{"compound": "tetragonal AuInMg2S4", "space_group": "I-42m", "method": "DFT-r2SCAN", "powder SHG coefficient [pm/V]": 0.97, "maximum SHG coefficient d for parallel pump and harmonic polarizations [pm/V]": 1.32, "nonlinear optical Miller delta δM [pm/V]": 0.010}
{"compound": "rhombohedral HfIn2MgO6", "space_group": "R3", "method": "DFT-r2SCAN", "powder SHG coefficient [pm/V]": 1.80, "maximum SHG coefficient d for parallel pump and harmonic polarizations [pm/V]": 2.50, "nonlinear optical Miller delta δM [pm/V]": 0.063}
{"compound": "monoclinic AlN3SiSr", "space_group": "P21", "method": "DFT-r2SCAN", "powder SHG coefficient [pm/V]": 2.17, "maximum SHG coefficient d for parallel pump and harmonic polarizations [pm/V]": 4.56, "nonlinear optical Miller delta δM [pm/V]": 0.048}
{"compound": "hexagonal Ca2O8Sn3", "space_group": "P63mc", "method": "DFT-r2SCAN", "powder SHG coefficient [pm/V]": 0.86, "maximum SHG coefficient d for parallel pump and harmonic polarizations [pm/V]": 2.10, "nonlinear optical Miller delta δM [pm/V]": 0.058}
{"compound": "hexagonal CaO4S", "space_group": "P6222", "method": "DFT-r2SCAN", "powder SHG coefficient [pm/V]": 0.00, "maximum SHG coefficient d for parallel pump and harmonic polarizations [pm/V]": 0.00}
{"compound": "rhombohedral As2In2O7Sr", "space_group": "R32", "method": "DFT-r2SCAN", "powder SHG coefficient [pm/V]": 1.90, "maximum SHG coefficient d for parallel pump and harmonic polarizations [pm/V]": 2.75, "nonlinear optical Miller delta δM [pm/V]": 0.199}
{"compound": "Y3VO7", "space_group": "C2221", "method": "DFT-r2SCAN", "powder SHG coefficient [pm/V]": 0.78, "maximum SHG coefficient d for parallel pump and harmonic polarizations [pm/V]": 1.07, "nonlinear optical Miller delta δM [pm/V]": 0.010}
{"compound": "weberite-type O7Sm3Ta", "space_group": "C2221", "method": "DFT-r2SCAN", "powder SHG coefficient [pm/V]": 0.14, "maximum SHG coefficient d for parallel pump and harmonic polarizations [pm/V]": 0.19, "nonlinear optical Miller delta δM [pm/V]": 0.004}